Calculations on rhombohedral MgLaCuAu (#160) with r2SCAN meta-GGA yield a ρλ figure of merit for basal-plane transport of 9.892 10⁻¹⁶ Ω m² and a bulk resistivity × MFP, c direction of 21.20 10⁻¹⁶ Ω m².
With r2SCAN meta-GGA, we obtain for rhombohedral Lu2SbTe (#160) a ρλ figure of merit for basal-plane transport of 17.48 10⁻¹⁶ Ω m² and a bulk resistivity × MFP, c direction of 67.42 10⁻¹⁶ Ω m².
With GGA-PBEsol, we obtain for trigonal Ta2V2CN (#164) a ρλ figure of merit for basal-plane transport of 12.58 10⁻¹⁶ Ω m², a bulk resistivity × MFP, c direction of 14.29 10⁻¹⁶ Ω m², a Voigt-Reuss-Hill Poisson ratio ν_VRH of 0.286, a polycrystalline P-wave velocity of 6.126 km s⁻¹, a transverse sound velocity v_t of the polycrystalline aggregate of 3.356 km s⁻¹ and a θ_D from the mean sound velocity of 486.4 K.
Calculations on tetragonal Sc3Al (#139) (at the lattice parameters of Sc3Ga) with r2SCAN meta-GGA yield a ρλ figure of merit for basal-plane transport of 28.28 10⁻¹⁶ Ω m² and a bulk resistivity × MFP, c direction of 36.51 10⁻¹⁶ Ω m².
With AM05, we obtain for Cu (+1% uniaxial strain parallel to [001]) a ρλ figure of merit for basal-plane transport of 6.537 10⁻¹⁶ Ω m², a bulk resistivity × MFP, c direction of 6.519 10⁻¹⁶ Ω m², a strain energy of 0.202 meV atom⁻¹ and an applied uniaxial stress (σ > 0 for tension) of 0.741 GPa.